{"formula": "AlSbO₄", "sg": "No. 113", "xc": "r2SCAN+rVV10", "energy of formation [eV per atom]": -2.38}
{"formula": "Hf₂Sn", "sg": "No. 139", "xc": "PET-OMAD-S (machine-learned potential)", "energy of formation [eV per atom]": -0.37}